Computed values

Task: estimate the HSE06 + spin-orbit coupling result for holes in PtSnSe4 [C2/m].
Answer: thermopower S with 1e+18 carriers/cm³ at 300 K 390 μV K⁻¹, thermopower S with 1e+19 carriers/cm³ at 300 K 201 μV K⁻¹, thermopower S with 1e+20 carriers/cm³ at 300 K 69 μV K⁻¹ and thermopower S with 1e+21 carriers/cm³ at 300 K 27 μV K⁻¹

Task: estimate the hybrid DFT (HSE06) result for electrons in the conduction band of ordered Hf0.875Ti0.125O2 [P-1] (remark: The electrons are so heavy that they may hop rather than move in bands, which the calculation assumes).
Answer: thermopower S with 1e+18 carriers/cm³ at 300 K -757 μV K⁻¹, thermopower S with 1e+19 carriers/cm³ at 300 K -559 μV K⁻¹, thermopower S with 1e+20 carriers/cm³ at 300 K -360 μV K⁻¹ and thermopower S with 1e+21 carriers/cm³ at 300 K -159 μV K⁻¹

Task: estimate the r2SCAN + spin-orbit coupling result for electrons in Ag6TeO6 [R-3] (remark: The undoped crystal's own electrons and holes change the coefficient by 10 μV/K or more up to 10¹⁹ per cm³ at 600 K and up to 10¹⁹ at 900 K, and the second set's often at heavier doping and lower temperature too. Those values hang on the gap, and on giving electrons and holes the same relaxation time. r2SCAN usually makes a gap too narrow. HSE06 gives these bands a gap of 1.20 eV).
Answer: thermopower S with 1e+18 carriers/cm³ at 300 K -424 μV K⁻¹, thermopower S with 1e+19 carriers/cm³ at 300 K -232 μV K⁻¹ and thermopower S with 1e+20 carriers/cm³ at 300 K -79 μV K⁻¹

Task: estimate the r2SCAN + spin-orbit coupling result for electrons in the conduction band of ordered MoSe0.5S1.5 [P3m1] (remark: The undoped crystal's own electrons and holes change the coefficient by 10 μV/K or more up to 10¹⁹ per cm³ at 900 K, and the second set's often at heavier doping and lower temperature too. Those values hang on the gap, and on giving electrons and holes the same relaxation time. r2SCAN usually makes a gap too narrow. HSE06 gives these bands a gap of 1.16 eV).
Answer: thermopower S with 1e+18 carriers/cm³ at 300 K -541 μV K⁻¹, thermopower S with 1e+19 carriers/cm³ at 300 K -343 μV K⁻¹, thermopower S with 1e+20 carriers/cm³ at 300 K -150 μV K⁻¹ and thermopower S with 1e+21 carriers/cm³ at 300 K -63 μV K⁻¹

Task: estimate the HSE06 + spin-orbit coupling result for electrons in the conduction band of Bi2YO4Cl [P4/mmm].
Answer: thermopower S with 1e+18 carriers/cm³ at 300 K -347 μV K⁻¹, thermopower S with 1e+19 carriers/cm³ at 300 K -164 μV K⁻¹ and thermopower S with 1e+20 carriers/cm³ at 300 K -47 μV K⁻¹

Task: estimate the HSE06 + spin-orbit coupling result for hole transport in ilmenite-type zinc metastannate.
Answer: thermopower S with 1e+18 carriers/cm³ at 300 K 804 μV K⁻¹, thermopower S with 1e+19 carriers/cm³ at 300 K 606 μV K⁻¹, thermopower S with 1e+20 carriers/cm³ at 300 K 408 μV K⁻¹ and thermopower S with 1e+21 carriers/cm³ at 300 K 214 μV K⁻¹

Task: estimate the HSE06 + spin-orbit coupling result for hole transport in ZnK4P2 [R-3m].
Answer: thermopower S with 1e+18 carriers/cm³ at 300 K 759 μV K⁻¹, thermopower S with 1e+19 carriers/cm³ at 300 K 561 μV K⁻¹, thermopower S with 1e+20 carriers/cm³ at 300 K 363 μV K⁻¹ and thermopower S with 1e+21 carriers/cm³ at 300 K 166 μV K⁻¹

Q: What does HSE06 + spin-orbit coupling give for electrons in the conduction band of Mo3KS3 [P6_3/m]?
A: The thermopower S with 1e+18 carriers/cm³ at 300 K is 0 μV K⁻¹ and the thermopower S with 1e+19 carriers/cm³ at 300 K is -4 μV K⁻¹.

Task: estimate the r2SCAN + spin-orbit coupling result for hole transport in V2ScAgO7 [C2].
Answer: thermopower S with 1e+18 carriers/cm³ at 300 K 636 μV K⁻¹, thermopower S with 1e+19 carriers/cm³ at 300 K 438 μV K⁻¹, thermopower S with 1e+20 carriers/cm³ at 300 K 246 μV K⁻¹ and thermopower S with 1e+21 carriers/cm³ at 300 K 91 μV K⁻¹

Task: estimate the HSE06 + spin-orbit coupling result for hole transport in β-AlGaO3.
Answer: thermopower S with 1e+18 carriers/cm³ at 300 K 712 μV K⁻¹, thermopower S with 1e+19 carriers/cm³ at 300 K 514 μV K⁻¹, thermopower S with 1e+20 carriers/cm³ at 300 K 319 μV K⁻¹ and thermopower S with 1e+21 carriers/cm³ at 300 K 148 μV K⁻¹

Task: estimate the r2SCAN + spin-orbit coupling result for hole transport in Zn2CaF6 [C2/m].
Answer: thermopower S with 1e+18 carriers/cm³ at 300 K 759 μV K⁻¹, thermopower S with 1e+19 carriers/cm³ at 300 K 561 μV K⁻¹, thermopower S with 1e+20 carriers/cm³ at 300 K 363 μV K⁻¹ and thermopower S with 1e+21 carriers/cm³ at 300 K 171 μV K⁻¹

Q: What does HSE06 + spin-orbit coupling give for electrons in the conduction band of InNaK2As2 [Ibam]?
A: The thermopower S with 1e+18 carriers/cm³ at 300 K is -252 μV K⁻¹, the thermopower S with 1e+19 carriers/cm³ at 300 K is -93 μV K⁻¹ and the thermopower S with 1e+20 carriers/cm³ at 300 K is -28 μV K⁻¹.

Task: estimate the HSE06 + spin-orbit coupling result for electrons in CuIn2PSe2 [I-4m2].
Answer: thermopower S with 1e+18 carriers/cm³ at 300 K -186 μV K⁻¹ and thermopower S with 1e+19 carriers/cm³ at 300 K -60 μV K⁻¹

Q: What does r2SCAN + spin-orbit coupling give for hole transport in thorium diarsenide [Pnma] (remark: The undoped crystal's own electrons and holes change the coefficient by 10 μV/K or more up to 10²⁰ per cm³ at 300 K, up to 10²⁰ at 600 K and up to 10²⁰ at 900 K, and the second set's often at heavier doping and lower temperature too. Those values hang on the overlap, and on giving electrons and holes the same relaxation time. r2SCAN can close a real gap. HSE06 gives these bands no gap)?
A: The thermopower S with 1e+18 carriers/cm³ at 300 K is 19 μV K⁻¹, the thermopower S with 1e+19 carriers/cm³ at 300 K is 22 μV K⁻¹, the thermopower S with 1e+20 carriers/cm³ at 300 K is 42 μV K⁻¹ and the thermopower S with 1e+21 carriers/cm³ at 300 K is 27 μV K⁻¹.

Task: estimate the r2SCAN + spin-orbit coupling result for electrons in the conduction band of ZrLu2O5 [Cmcm].
Answer: thermopower S with 1e+18 carriers/cm³ at 300 K -404 μV K⁻¹, thermopower S with 1e+19 carriers/cm³ at 300 K -213 μV K⁻¹, thermopower S with 1e+20 carriers/cm³ at 300 K -70 μV K⁻¹ and thermopower S with 1e+21 carriers/cm³ at 300 K -41 μV K⁻¹

Q: What does HSE06 + spin-orbit coupling give for electrons in the conduction band of PdZnF6 [R-3]?
A: The thermopower S with 1e+18 carriers/cm³ at 300 K is -732 μV K⁻¹, the thermopower S with 1e+19 carriers/cm³ at 300 K is -534 μV K⁻¹, the thermopower S with 1e+20 carriers/cm³ at 300 K is -337 μV K⁻¹ and the thermopower S with 1e+21 carriers/cm³ at 300 K is -151 μV K⁻¹.

Task: estimate the r2SCAN + spin-orbit coupling result for electrons in the conduction band of MgBF5 [C2/c].
Answer: thermopower S with 1e+18 carriers/cm³ at 300 K -430 μV K⁻¹, thermopower S with 1e+19 carriers/cm³ at 300 K -238 μV K⁻¹ and thermopower S with 1e+20 carriers/cm³ at 300 K -82 μV K⁻¹

Task: estimate the r2SCAN + spin-orbit coupling result for hole transport in Cs2LiYB6H24 [Fm-3].
Answer: thermopower S with 1e+18 carriers/cm³ at 300 K 682 μV K⁻¹, thermopower S with 1e+19 carriers/cm³ at 300 K 484 μV K⁻¹, thermopower S with 1e+20 carriers/cm³ at 300 K 289 μV K⁻¹ and thermopower S with 1e+21 carriers/cm³ at 300 K 117 μV K⁻¹

Q: What does HSE06 + spin-orbit coupling give for hole transport in MoLiS2 [P-1]?
A: The thermopower S with 1e+18 carriers/cm³ at 300 K is 719 μV K⁻¹, the thermopower S with 1e+19 carriers/cm³ at 300 K is 521 μV K⁻¹, the thermopower S with 1e+20 carriers/cm³ at 300 K is 325 μV K⁻¹ and the thermopower S with 1e+21 carriers/cm³ at 300 K is 139 μV K⁻¹.

Q: What does r2SCAN + spin-orbit coupling give for electrons in the conduction band of BaPtP2O8 [C2/m]?
A: The thermopower S with 1e+18 carriers/cm³ at 300 K is -696 μV K⁻¹, the thermopower S with 1e+19 carriers/cm³ at 300 K is -498 μV K⁻¹, the thermopower S with 1e+20 carriers/cm³ at 300 K is -302 μV K⁻¹ and the thermopower S with 1e+21 carriers/cm³ at 300 K is -120 μV K⁻¹.

Q: What does r2SCAN + spin-orbit coupling give for hole transport in monoclinic indium germanate?
A: The thermopower S with 1e+18 carriers/cm³ at 300 K is 699 μV K⁻¹, the thermopower S with 1e+19 carriers/cm³ at 300 K is 502 μV K⁻¹, the thermopower S with 1e+20 carriers/cm³ at 300 K is 309 μV K⁻¹ and the thermopower S with 1e+21 carriers/cm³ at 300 K is 148 μV K⁻¹.

Q: What does r2SCAN + spin-orbit coupling give for electrons in the conduction band of CrSr2N3 [P-1] (remark: The undoped crystal's own electrons and holes change the coefficient by 10 μV/K or more up to 10¹⁹ per cm³ at 900 K, and the second set's often at heavier doping and lower temperature too. Those values hang on the gap, and on giving electrons and holes the same relaxation time. r2SCAN usually makes a gap too narrow. HSE06 gives these bands a gap of 1.94 eV)?
A: The thermopower S with 1e+18 carriers/cm³ at 300 K is -628 μV K⁻¹, the thermopower S with 1e+19 carriers/cm³ at 300 K is -430 μV K⁻¹, the thermopower S with 1e+20 carriers/cm³ at 300 K is -236 μV K⁻¹ and the thermopower S with 1e+21 carriers/cm³ at 300 K is -71 μV K⁻¹.

Task: estimate the HSE06 + spin-orbit coupling result for holes in MgSnO3 [R3c].
Answer: thermopower S with 1e+18 carriers/cm³ at 300 K 755 μV K⁻¹, thermopower S with 1e+19 carriers/cm³ at 300 K 557 μV K⁻¹, thermopower S with 1e+20 carriers/cm³ at 300 K 360 μV K⁻¹ and thermopower S with 1e+21 carriers/cm³ at 300 K 174 μV K⁻¹

Q: What does r2SCAN + spin-orbit coupling give for electrons in the conduction band of BiP5 [P2_1/m] (remark: The undoped crystal's own electrons and holes change the coefficient by 10 μV/K or more up to 10²⁰ per cm³ at 300 K, up to 10²⁰ at 600 K and up to 10²¹ at 900 K, and the second set's often at heavier doping and lower temperature too. Those values hang on the overlap, and on giving electrons and holes the same relaxation time. r2SCAN can close a real gap. HSE06 gives these bands no gap)?
A: The thermopower S with 1e+18 carriers/cm³ at 300 K is -11 μV K⁻¹, the thermopower S with 1e+19 carriers/cm³ at 300 K is -12 μV K⁻¹, the thermopower S with 1e+20 carriers/cm³ at 300 K is -22 μV K⁻¹ and the thermopower S with 1e+21 carriers/cm³ at 300 K is -30 μV K⁻¹.

Q: What does r2SCAN + spin-orbit coupling give for hole transport in Cr2SrRb2O8 [R-3m]?
A: The thermopower S with 1e+18 carriers/cm³ at 300 K is 693 μV K⁻¹, the thermopower S with 1e+19 carriers/cm³ at 300 K is 495 μV K⁻¹, the thermopower S with 1e+20 carriers/cm³ at 300 K is 299 μV K⁻¹ and the thermopower S with 1e+21 carriers/cm³ at 300 K is 122 μV K⁻¹.

Q: What does HSE06 + spin-orbit coupling give for electrons in the conduction band of C8H16Au2N8Zn [C2/m]?
A: The thermopower S with 1e+18 carriers/cm³ at 300 K is -555 μV K⁻¹, the thermopower S with 1e+19 carriers/cm³ at 300 K is -358 μV K⁻¹, the thermopower S with 1e+20 carriers/cm³ at 300 K is -174 μV K⁻¹ and the thermopower S with 1e+21 carriers/cm³ at 300 K is -16 μV K⁻¹.

Q: What does r2SCAN + spin-orbit coupling give for hole transport in D022 vanadium trialuminide (remark: The undoped crystal's own electrons and holes change the coefficient by 10 μV/K or more up to 10²¹ per cm³ at 300 K, up to 10²¹ at 600 K and up to 10²¹ at 900 K, and the second set's often at heavier doping and lower temperature too. Those values hang on the overlap, and on giving electrons and holes the same relaxation time. HSE06 gives these bands no gap)?
A: The thermopower S with 1e+18 carriers/cm³ at 300 K is 2 μV K⁻¹, the thermopower S with 1e+19 carriers/cm³ at 300 K is 3 μV K⁻¹, the thermopower S with 1e+20 carriers/cm³ at 300 K is 9 μV K⁻¹ and the thermopower S with 1e+21 carriers/cm³ at 300 K is 51 μV K⁻¹.

Task: estimate the HSE06 + spin-orbit coupling result for holes in Sr(AsF6)F [P-1].
Answer: thermopower S with 1e+18 carriers/cm³ at 300 K 701 μV K⁻¹, thermopower S with 1e+19 carriers/cm³ at 300 K 502 μV K⁻¹, thermopower S with 1e+20 carriers/cm³ at 300 K 302 μV K⁻¹ and thermopower S with 1e+21 carriers/cm³ at 300 K 82 μV K⁻¹

Task: estimate the HSE06 + spin-orbit coupling result for electrons in the conduction band of ordered Mg0.5Zn0.5Se [I-42d].
Answer: thermopower S with 1e+18 carriers/cm³ at 300 K -272 μV K⁻¹, thermopower S with 1e+19 carriers/cm³ at 300 K -106 μV K⁻¹ and thermopower S with 1e+20 carriers/cm³ at 300 K -27 μV K⁻¹

Q: What does HSE06 + spin-orbit coupling give for electrons in the conduction band of Ga2BiBO6 [C2/c]?
A: The thermopower S with 1e+18 carriers/cm³ at 300 K is -655 μV K⁻¹, the thermopower S with 1e+19 carriers/cm³ at 300 K is -457 μV K⁻¹, the thermopower S with 1e+20 carriers/cm³ at 300 K is -260 μV K⁻¹ and the thermopower S with 1e+21 carriers/cm³ at 300 K is -84 μV K⁻¹.

Task: estimate the r2SCAN + spin-orbit coupling result for electrons in the conduction band of strontium pyrovanadate [C2/m].
Answer: thermopower S with 1e+18 carriers/cm³ at 300 K -741 μV K⁻¹, thermopower S with 1e+19 carriers/cm³ at 300 K -542 μV K⁻¹, thermopower S with 1e+20 carriers/cm³ at 300 K -346 μV K⁻¹ and thermopower S with 1e+21 carriers/cm³ at 300 K -164 μV K⁻¹

Task: estimate the hybrid DFT (HSE06) result for hole transport in holmium oxysulfate [C2/c].
Answer: thermopower S with 1e+18 carriers/cm³ at 300 K 777 μV K⁻¹, thermopower S with 1e+19 carriers/cm³ at 300 K 578 μV K⁻¹, thermopower S with 1e+20 carriers/cm³ at 300 K 380 μV K⁻¹ and thermopower S with 1e+21 carriers/cm³ at 300 K 184 μV K⁻¹